Crystal; Space group; Method; Remark; Result
LaBiO2S; P3m1; r2SCAN; -; unit-cell volume (Z = 1) 95.98 Å³
Pt₄IrCo₄; Cmcm; r2SCAN; -; "unit-cell volume 487.4 Å³; number of formula units Z 4"
CuH₄P₂O₆; P2₁/c; r2SCAN; -; unit-cell volume (Z = 4) 547.6 Å³
TaSbO4; C2/c; HSE06; -; "unit-cell volume 317.8 Å³; number of atoms in the cell 24"
Hf₂Se₅; P2₁/m; r2SCAN+rVV10; -; unit-cell volume (Z = 2) 342.6 Å³
rubidium magnesium iodide; Pm3̄m; r2SCAN; -; unit-cell volume (5 atoms) 198.6 Å³
TiO2; P3221; PBEsol; -; "unit-cell volume 177.3 Å³; number of atoms in the cell 9; volume per atom 19.70 Å³"
sodium gallium hydride; P6₂22; r2SCAN; -; "unit-cell volume 270.4 Å³; number of formula units Z 3"
InHg₂Pd₅; I4/mmm; r2SCAN; -; "unit-cell volume (Z = 2) 267.7 Å³; volume per atom 16.73 Å³"
hcp Ta; P63/mmc; EAM (force field); doubtful: it relaxed to a cell whose proportions differ from the given one's by over 8%; unit-cell volume (2 atoms) 35.48 Å³
Co₃Bi₃O₁₁; Pn3̄; r2SCAN; -; "unit-cell volume (68 atoms) 718.8 Å³; volume per atom 10.57 Å³"
CeOSe; F4̄3m; SevenNet-0 (machine-learned potential); -; "unit-cell volume 247.2 Å³; number of formula units Z 4"
AlGa₄BAs₆; P3m1; PBEsol; -; "unit-cell volume (12 atoms) 257.6 Å³; volume per atom 21.46 Å³"
Ca2Ti2O5; Pmmm; MACE-MPA-0 (machine-learned potential); -; unit-cell volume (9 atoms) 116.2 Å³
Al₂In₂NAs₃; P4̄m2; SevenNet-l3i5 (machine-learned potential); -; "unit-cell volume (Z = 1) 181.0 Å³; volume per atom 22.63 Å³"
Sn₄Pt₄HfLu₃; P6̄2m; r2SCAN; -; "unit-cell volume 740.5 Å³; number of formula units Z 3"
Ti₈PbGe₁₅O₄₈; P1; HSE06; -; "unit-cell volume (Z = 1) 936.7 Å³; volume per atom 13.01 Å³"
GaInTe₂; P6̄m2; MACE-MPA-0+D3(BJ) (machine-learned potential); -; "unit-cell volume 258.3 Å³; number of formula units Z 2"
RuTaSe₄; P2₁/c; PBE; -; unit-cell volume (Z = 2) 238.5 Å³
GeSi3; P-4m2; PBE; -; "unit-cell volume 84.81 Å³; number of formula units Z 1"
MgZn4Te5; P3m1; r2SCAN+rVV10; -; "unit-cell volume 582.6 Å³; number of formula units Z 2"
rutile tungsten dioxide; P4₂/mnm; PBEsol; -; unit-cell volume (6 atoms) 65.92 Å³
Re₂U; Fd3̄m; PBEsol; -; "unit-cell volume 423.9 Å³; number of atoms in the cell 24"
Zn₅S₄Se; R3m; PW91; -; "unit-cell volume (hexagonal axes) 619.3 Å³; number of formula units Z 3"
GaCuPt₂Sr; I4̄m2; r2SCAN; -; "unit-cell volume 193.7 Å³; number of formula units Z 2"
Al₃InTe₄; P6₃mc; PET-MAD-S 1.6+D3(BJ) (machine-learned potential); -; "unit-cell volume (16 atoms) 515.0 Å³; volume per atom 32.19 Å³"
GaIn₅S₈; I4̄; r2SCAN; -; "unit-cell volume 656.5 Å³; number of atoms in the cell 28"
Ca₄RbCs₃As₂Sb₂; I4mm; LDA; -; "unit-cell volume (24 atoms) 882.4 Å³; volume per atom 36.77 Å³"
In₃Cu₂Sb₂; C2/m; r2SCAN; -; "unit-cell volume 312.6 Å³; number of formula units Z 2"
Li₂KRbTe₂; P4mm; PET-OMat-S+D3(BJ) (machine-learned potential); -; "unit-cell volume 178.0 Å³; number of formula units Z 1"
Cu9Al; Pbcm; r2SCAN; -; "unit-cell volume 471.6 Å³; number of atoms in the cell 40; volume per atom 11.79 Å³"
Hg₂PbBr₃Cl₃; R3; r2SCAN+rVV10; -; unit-cell volume (hexagonal axes, 27 atoms) 781.9 Å³